Simulation summary

r2SCAN meta-GGA predicts that SrLa2YFe [P4/mmm] has a 5d-projected electron count per La site in the occupied bands of 2.5, a DOS-weighted average of E − EF over occupied La 5d states of -1.25 eV, a 4f-projected electron count per La site in the occupied bands of 0.1, a DOS-weighted average of E − EF over occupied La 4f states of -0.92 eV, a 4d-projected electron count per Y site in the occupied bands of 1.9 and a DOS-weighted average of E − EF over occupied Y 4d states of -1.09 eV.

r2SCAN + SOC predicts that electrons in intermetallic YCu4In [F-43m, No. 216] (remark: The undoped crystal's own electrons and holes change the coefficient by 10 μV/K or more up to 10²⁰ per cm³ at 300 K, up to 10²⁰ at 600 K and up to 10²⁰ at 900 K, and the second set's often at heavier doping and lower temperature too. Those values, of which some even have their sign reversed, hang on the overlap, and on giving electrons and holes the same relaxation time. r2SCAN can close a real gap. HSE06 gives these bands no gap) has a thermopower S with 1e+18 carriers/cm³ at 600 K of 8 μV K⁻¹, a thermopower S with 1e+19 carriers/cm³ at 600 K of 4 μV K⁻¹, a thermopower S with 1e+20 carriers/cm³ at 600 K of -34 μV K⁻¹ and a thermopower S with 1e+21 carriers/cm³ at 600 K of -60 μV K⁻¹.

PET-OMat-S (machine-learned potential) predicts that intermetallic Sc6CoNi [Pmmm, No. 47] (-1.2% [010] uniaxial strain) has a volume per atom of 20.3 Å³ per atom.

r2SCAN meta-GGA gives the scandium tungsten oxide Sc6WO12 [R-3, No. 148] a shear modulus of 83.4 GPa, an elastic modulus (E) of 217 GPa, a Poisson's ratio of 0.30, a density of 4.98 g/cm^3, a bulk modulus of elasticity of 181 GPa and a universal anisotropic index of 0.56.

r2SCAN+U gives FeGa2GeO6 [C2/c, No. 15] an average Bader volume per Fe atom of 9.4 Å3, an average Bader volume per Ga atom of 8.6 Å3, an average Bader volume per Ge atom of 6.1 Å3 and an average Bader volume per O atom of 12.4 Å3.

r2SCAN meta-GGA gives the strontium fluoride SrF4 [C2/m, No. 12] a C11 of 162 GPa, a C12 of 41.9 GPa, a C13 of 37.0 GPa, a C22 of 106 GPa, a C23 of 25.7 GPa and a C33 of 25.0 GPa.

r2SCAN meta-GGA gives the thorium iron phosphide ThFe4P2 [Pnnm, No. 58] an average Bader volume per Th atom of 20.1 Å3, an average Bader volume per Fe atom of 11.7 Å3 and an average Bader volume per P atom of 17.3 Å3.

r2SCAN meta-GGA predicts that LiHoP4O12 [C2/c, No. 15] has a C46 of 4.3 GPa.

r2SCAN+rVV10 predicts that Hg3CdTe4 [P-43m] has a density of 7.32 g/cm^3, an energy relative to competing phases of 4 meV/atom, an E_coh of 1.94 eV per atom and a Fermi-level density of states of 0.00 per eV per atom.

r2SCAN+DMFT at 600 K with a fixed double counting gives Ti4Fe4Rh3Sn4 [P-43m] (double counting: fixed, bands: r2scan, kelvin: 600) a relative DMFT spectral weight of the magnetic ions at the poorer gap edge (taken as 0 for no gap or a gap set by a wide band) of 0.00 %.

r2SCAN meta-GGA gives intermetallic CrMnFeGa [F-43m, No. 216] a R(450 nm) of 49 %, a R(550 nm) of 48 %, a R(633 nm) of 45 % and a R(650 nm) of 44 %.

DFT (PBEsol) predicts that intermetallic TiWPtCu [Pm, No. 6] has a volume per atom of 14.5 Å³ per atom.

r2SCAN meta-GGA gives pre-perovskite PbTiO3 [I4/m, No. 87] a shear modulus of 42.0 GPa, an elastic modulus (E) of 104 GPa, a Poisson's ratio of 0.24, a density of 6.84 g/cm^3, a bulk modulus of elasticity of 60.6 GPa and a universal anisotropic index of 0.62. Experiment gives PbTiO3 (P4mm) a Young's modulus of 81 GPa (298 K) and a density of 7.9 g/cm³ (single crystal). Experiment gives PbTiO3 (tetragonal perovskite, P4mm) a Poisson's ratio of 0.2 and a bulk modulus of 82.4 GPa (Birch-Murnaghan fit, K0' assumed 4.0, X-ray diffraction compression).

r2SCAN+U and HSE06 gives MnGe(SO4)3 [R3c, No. 161] (remark: signs depend on the cell's orientation) a piezoelectric stress coefficient e15 of -0.12 C/m2, a piezoelectric stress coefficient e22 of 0.10 C/m2, a piezoelectric stress coefficient e31 of -0.01 C/m2 and a piezoelectric stress coefficient e33 of 0.16 C/m2.

r2SCAN+rVV10 predicts that TiSeS [R3m, No. 160] has a shear modulus of 17.9 GPa, an elastic modulus (E) of 46.1 GPa, a Poisson's ratio of 0.29, a density of 4.12 g/cm^3, a bulk modulus of elasticity of 29.8 GPa and a universal anisotropic index of 12.

r2SCAN+rVV10 gives P4/nmm ThOS(001) on a Fddd Sc2Te3(001) substrate an ideal work of separation of 0.575 J m-2, a shortest nearest-neighbor distance across the interface of 2.82 Å and an interface dipole (ID) of -0.190 eV.

r2SCAN+rVV10 gives a-Ge27Se47Si5Te21 (remark: a learned potential made the glass; its conductivities tend to be high) a Cahill-Watson-Pohl minimum thermal conductivity at T = 300 K of 0.25 W/(m K), a Cahill–Pohl κ_min in the high-temperature limit of 0.26 W/(m K), a vL of 2.21 km s⁻¹ and a S-wave velocity of 1.22 km s⁻¹.

r2SCAN with HSE06's opening predicts that amorphous SiO2/largely crystalline HfO2 with a layer of Ag-Lu oxide containing 50% Ag and 50% Lu at a coverage of 10.9×10¹⁴ cations/cm² (remark: a learned potential made the glass; this method failed its lab check) has a calculated Eg(slab) of 3.331 eV.

r2SCAN meta-GGA gives intermetallic LaAg4Ga2 [Cmmm, No. 65] a Ga quadrupolar coupling magnitude of 8.24 MHz and a max. NQR freq. (Ga) of 4.13 MHz.

HSE06 hybrid DFT gives N incorporated on the O sublattice in AgSO3F [P2_1, No. 4] (Wyck. 2a, frac. coords. 0.06 0.27 0.75) (remark: further charges may be stable) a (-1/0) level relative to the valence band maximum of 1.67 eV and a (-1/0) level's depth below the conduction band minimum of 2.72 eV.

r2SCAN+U gives the (110) surface plane of cobalt vanadium oxide Co3V2O8 [Cmc2_1, No. 36] (terminated by O over half a plane of O and CoVO) a perpendicular relaxation of the outermost oxygen atoms away from the slab's central plane of 0.14 Å.

r2SCAN+rVV10 gives the lithium thallium calcium iodide Li3Tl3CaI8 [R-3m, No. 166] a 6s-projected electron count per Tl site in the occupied bands of 2.0, a Tl 6s-band center vs. VBM (occupied states) of -4.31 eV, a 6p-projected electron count per Tl site in the occupied bands of 1.0, a 5p-projected electron count per I site in the occupied bands of 5.5 and an I 5p-band center vs. VBM (occupied states) of -1.86 eV.

r2SCAN meta-GGA predicts that the calcium silver aluminum silicide Ca3AgAl3Si2 [P-62m, No. 189] has a ρλ along the worst axis of 49.5 ×10⁻¹⁶ Ω m².

r2SCAN meta-GGA gives the lanthanum palladium gold germanide La2Pd4AuGe3 [P-4m2, No. 115] a first-neighbor distance r(Pd–Ge) of 2.43 Å, a first-neighbor distance r(Pd–Au) of 2.65 Å and a first-neighbor distance r(La–Pd) of 3.27 Å.